First-principles data

MgTiPt14 (P4/mmm) by r²SCAN → average interband ε₂ between 800 and 2500 nm 67
ordered RhSn0.25Ge0.75 (Pm) by r²SCAN → average interband ε₂ between 800 and 2500 nm 14